Computed values

We ran RS-DDH+SOC on monoclinic Bi1 O4 Rb2 Sb1 (C2) (uniaxial [100] strain of +3%) and found that its computed energy gap is 3.8 eV.
We ran HSE06 on rhombohedral Al1 Pt1 Sr2 (R3m) (+2.4% biaxial strain in (0001), no Poisson relaxation) and found that its computed energy gap is 0.0 eV.
We ran HSE06 on AgGaTe3 (C2/c) and found that its computed energy gap is 0.4 eV.
We ran HSE06 on rhombohedral Mg1 Mn1 N2 (R-3m) and found that its computed energy gap is 2.0 eV.
We ran HSE06 on monoclinic tin(II) phosphite (Cc) and found that its computed energy gap is 4.4 eV.
When monoclinic H2 I1 Li1 (P21/m) (biaxially strained by -0.75% in the (001) plane) is calculated with rev-vdW-DF2, the computed energy gap is 4.7 eV.
We ran GW (G0W0 from r2SCAN) on sodalite-type Sr4Al6O12Te and found that its computed energy gap is 5.0 eV.
When CsKTiSe3 (C2/m) is calculated with HSE06, the computed energy gap is 2.1 eV.